Simulation summary

Compound  Space group  Method  Result
Hg2Sb2O7  Fd-3m  DFT-r2SCAN  mean Hg Bader volume 17.8 Å³; mean Sb Bader volume 8.7 Å³; mean O Bader volume 12.5 Å³
Na2AcPuSe4  P2/m, #10  r2SCAN+rVV10  mean Na Bader volume 9.9 Å³; mean Ac Bader volume 25.2 Å³; mean Pu Bader volume 22.1 Å³; mean Se Bader volume 39.7 Å³
Cs3AuIBr  P2_1/m, #11  r2SCAN+rVV10  mean Cs Bader volume 40.7 Å³; mean Au Bader volume 36.7 Å³; mean I Bader volume 61.2 Å³; mean Br Bader volume 47.3 Å³
AmCm3V4O16  C222, #21  DFT-r2SCAN  mean Am Bader volume 16.8 Å³; average QTAIM atomic volume of Cm 16.4 Å³; mean V Bader volume 7.5 Å³; mean O Bader volume 15.4 Å³
Ti2V2O7  C2/m, #12  r2SCAN+U  mean Ti Bader volume 7.5 Å³; mean V Bader volume 8.7 Å³; mean O Bader volume 14.4 Å³
Y2PdIn8  P4/mmm  DFT-r2SCAN  mean Y Bader volume 17.2 Å³; mean Pd Bader volume 21.3 Å³; mean In Bader volume 25.7 Å³
Sm3AgSiS7  P63  DFT-r2SCAN  mean Ag Bader volume 17.2 Å³; mean Sm Bader volume 17.7 Å³; mean Si Bader volume 5.4 Å³; mean S Bader volume 26.0 Å³
Hf3MnRu2  P4/mmm, #123  DFT-r2SCAN  mean Hf Bader volume 13.8 Å³; mean Mn Bader volume 17.7 Å³; mean Ru Bader volume 21.0 Å³
HfZr2Pd4As4  Pm  DFT-r2SCAN  mean Hf Bader volume 13.8 Å³; mean Zr Bader volume 14.0 Å³; mean Pd Bader volume 18.3 Å³; mean As Bader volume 21.1 Å³
HfV2Ni4As4  Pm, #6  DFT-r2SCAN  mean Hf Bader volume 13.0 Å³; mean V Bader volume 10.7 Å³; mean Ni Bader volume 12.4 Å³; mean As Bader volume 19.1 Å³
Zn2(SeO4)(TeO3)  P2_1, #4  DFT-r2SCAN  mean Zn Bader volume 9.8 Å³; mean Te Bader volume 19.3 Å³; mean Se Bader volume 8.2 Å³; mean O Bader volume 14.6 Å³
SrIn2Se4  Cccm, #66  r2SCAN+rVV10  mean Sr Bader volume 20.1 Å³; mean In Bader volume 19.3 Å³; mean Se Bader volume 35.2 Å³